PBEsol run on Ba2MgCdPt4In2 [C222] finished: formation enthalpy = -0.65 eV/atom
HSE06 run on U2CuNiP4 [P-4m2], superlattice with a 1 + 1 repeat finished: theoretical electronic band gap = 0.00 eV
HSE06 run on Ag2CuPdF6 [P21/c] finished: theoretical electronic band gap = 3.42 eV
r2SCAN run on Ti2RhGe2 [C2/m] finished: theoretical electronic band gap = 0.00 eV
r²SCAN+rVV10 run on Rb2TcI2Br4 [C2/m] finished: largest magnetic moment from the spin density integrated over an atomic sphere = 2.21 μ_B
r2SCAN run on (111)-oriented CsCl-type HoAu surface, top layer Au, then Ho finished: work function φ = 3.55 eV
r2SCAN run on (001)-oriented Ag2CuP4O12 surface [C2/c], top layer O, then O and P, from the bulk band edges finished: surface ionization potential (IP) = 7.82 eV
r²SCAN with HSE06 band edges run on Li3BN2 [P21/c], interstitial H, in the growth that favours it most finished: E_form at the VBM (q = +1) = -0.70 eV, E_form at the VBM (q = 0) = 2.81 eV, E_form at the VBM (q = -1) = 4.67 eV